1. FeSi2(101) [P4/mmm], d_slab = 4.8 Å: r2SCAN meta-GGA surface energy γ 1.52 J m⁻²
2. FeIr2Zn [P4/mmm], biaxially strained by +2% in the (001) plane: MVS DOS near E_F (about ±0.4 eV) 0.637 states/eV per atom, electron spin polarization in an energy window around E_F -5.82 %, largest on-site spin moment 3.209 Bohr magnetons
3. C16H12N2O2 [P21/c]: HSE06 hybrid DFT computed band gap E_g 2.69 eV
4. LaRh2SnAs [P4/nmm]: r2SCAN meta-GGA La 5d PDOS at E_F (states/eV/La atom) 0.52, La 4f PDOS at E_F (states/eV/La atom) 0.063, Rh 4d PDOS at E_F (states/eV/Rh atom) 0.38, Sn 5s PDOS at E_F (states/eV/Sn atom) 0.023, Sn 5p PDOS at E_F (states/eV/Sn atom) 0.34, As 4s PDOS at E_F (states/eV/As atom) 0.036
5. Zn2Al7(10-10) [P-31m], d_slab = 12.7 Å: r2SCAN meta-GGA surface energy γ 1.00 J m⁻²
6. Cs2Pr2ZrSe6 [C2/m]: r2SCAN+rVV10 occupation n_5p per Cs atom 6.0, occupied Cs 5p band centre relative to the VBM -8.12 eV, occupation n_5d per Pr atom 1.8, occupation n_4d per Zr atom 2.5, occupation n_4p per Se atom 4.8, occupied Se 4p band centre relative to the VBM -1.56 eV
7. LaAu4Al8Ge [I4/mmm]: r2SCAN meta-GGA product of resistivity and electron mean free path along the least favourable axis 36.5 ×10⁻¹⁶ Ω m²
8. Ca2Au5Zn5 [Pmmm]: r2SCAN meta-GGA (remark: metallic, and in good metals electrons carry most of the heat) Pugh's ratio B/G 2.84, longitudinal sound velocity 3.65 km s⁻¹, transverse sound velocity 1.78 km s⁻¹, average sound speed v_avg 2.00 km s⁻¹, characteristic Debye temperature Θ 225 K, amorphous limit of the lattice thermal conductivity 0.57 W m⁻¹ K⁻¹
9. BaGa2Sb2 [Pnma]: r2SCAN+rVV10 effective mass of electrons 0.35 m_e
10. GaCrWO6 [P42nm], T = 300 K: r2SCAN+U phonon frequency at 50% of cumulative κ_lat (grain size 100 nm) 101 cm⁻¹, phonon frequency at 90% of cumulative κ_lat (grain size 100 nm) 259 cm⁻¹
11. Zr3Ru3GeSi2 [P-62m]: PBEsol+DMFT maximum long-time d-shell magnetic moment in the paramagnetic phase 0.124 Bohr magnetons, largest instantaneous d-shell moment m_inst 1.489 Bohr magnetons, quasiparticle mass enhancement 1/Z 1.086
12. ScTi2Pd3 [Cmmm]: r2SCAN + SOC m_L(Sc) with spins along the a direction 0.001 Bohr magnetons